{"formula": "rhombohedral SrIrAl2", "sg": "R-3m", "xc": "r²SCAN", "fraction of incident sunlight absorbed by an opaque specimen [%]": 46, "spectral extent of optical hyperbolicity [eV]": 0.44, "mean imaginary dielectric constant ε₂ due to interband transitions at wavelengths of 800 to 2500 nm": 15}
{"formula": "cubic Lu3CdO", "sg": "Pm-3m", "case": "spin-orbit: if heavy", "xc": "the bands' velocities (r²SCAN, with PBEsol's spin-orbit correction)", "unscreened plasma frequency ωp from the r²SCAN functional [eV]": 3.24}
{"formula": "NO3Br", "sg": "P212121", "xc": "HSE06+D3", "HSE06 maximum zone-center phonon frequency without the non-analytical term correction [1/cm]": 1686, "HSE06 intensity of the strongest IR band as a share of the total IR intensity [%]": 41, "integrated molar absorption coefficient of the strongest IR line at the HSE06 level [km/mol per formula unit]": 1426, "volume-normalized sum of all IR mode intensities calculated with HSE06 [km/mol per Å³]": 41.38, "wavenumber of the most intense infrared band calculated with HSE06 [1/cm]": 1298}
{"formula": "Sr2ZnMoO6", "sg": "I4/m", "case": "(101) surface, ending in half a plane of Zn over O", "xc": "r²SCAN", "vertical relaxation of surface zinc (negative towards the centre of the slab) [Å]": -0.59}
{"formula": "tetragonal NaPoSe2(001) surface", "sg": "I4_1/amd", "case": "11.9 Å thick film", "xc": "HSE", "remark": "doubtful", "workfunction [eV]": 4.41}
{"formula": "orthorhombic ZnRuGa", "sg": "Cmcm", "xc": "r²SCAN+SOC", "heat of formation [eV atom⁻¹]": -0.18}
{"formula": "GaBr2", "sg": "R3c", "xc": "r²SCAN+rVV10", "theoretical band gap [eV]": 3.54}
{"formula": "trigonal Te", "sg": "P3121", "xc": "vdW-DF-cx", "a-axis length [Å]": 4.321, "c-axis lattice parameter [Å]": 6.002, "measured": "a = 4.457, c = 5.927 Å (A8 (Se type), hexagonal, 298 K)"}
{"formula": "Ba2Pd2SbAs", "sg": "P-6m2", "xc": "r²SCAN+rVV10", "reflectance at a wavelength of 450 nm [%]": 37, "reflectance at a wavelength of 550 nm [%]": 46, "reflectance at a wavelength of 633 nm [%]": 43, "reflectance at a wavelength of 650 nm [%]": 43}
{"formula": "tetragonal BaCu2Sb2", "sg": "I4/mmm", "xc": "r²SCAN", "Ba 5p PDOS per atom integrated over occupied states": 6.0, "normalized first moment of the occupied Ba 5p projected density of states about EF [eV]": -14.00, "Cu 3d PDOS per atom integrated over occupied states": 9.8, "normalized first moment of the occupied Cu 3d projected density of states about EF [eV]": -3.25, "Sb 5s PDOS per atom integrated over occupied states": 1.7, "normalized first moment of the occupied Sb 5s projected density of states about EF [eV]": -9.84}
{"formula": "rhombohedral HgGaSbTe", "sg": "R3m", "xc": "r²SCAN + spin-orbit coupling", "remark": "The undoped crystal's own electrons and holes change the coefficient by 10 μV/K or more up to 10¹⁸ per cm³ at 300 K, up to 10¹⁹ at 600 K and up to 10²⁰ at 900 K, and the second set's often at heavier doping and lower temperature too. Those values, of which some even have their sign reversed, hang on the gap, and on giving electrons and holes the same relaxation time. r2SCAN can close a real gap. HSE06 gives these bands a gap of 0.01 eV", "intrinsic thermopower at 300 K [μV K⁻¹]": -50, "intrinsic thermopower at 600 K [μV K⁻¹]": -70, "intrinsic thermopower at 900 K [μV K⁻¹]": -100}
{"formula": "tetragonal Ag3SiSe4(110) surface", "sg": "I-42m", "case": "Se termination above 2 Ag", "xc": "r²SCAN+rVV10", "workfunction [eV]": 5.84}